Simulation summary

At the DFT (r2SCAN) level, monoclinic CaSr₅O₆ in C2/m shows a cell volume V (24 atoms) of 398.6 Å³. According to DFT-PBEsol, tetragonal PtTi₂SiGe in I4/m has a unit cell volume of 598.2 Å³, a number of formula units Z of 8 and a volume per atom of 14.95 Å³. According to SevenNet-0 (machine-learned potential), monoclinic Pd₇NiZr₄Mg₄ in Cm has a unit-cell volume of 579.0 Å³, a number of atoms in the cell of 32 and a volume per atom of 18.09 Å³. At the r2SCAN+U level, monoclinic CoLaPbSbO₆ in Pc shows a unit cell volume of 259.8 Å³, a number of formula units Z of 2 and a volume per atom of 12.99 Å³.